Computed values

spin-polarised G0W0@r2SCAN predicts that beta-MnO2 [P42/mnm] (start: r²SCAN) has an energy of the lowest unoccupied d state above the CBM (G0W0 from r2SCAN) of 0.00 eV.

spin-polarised G0W0@r2SCAN predicts that LiMnCrO4 [Imma] (start: r²SCAN) has an energy of the lowest unoccupied d state above the CBM (G0W0 from r2SCAN) of 0.00 eV.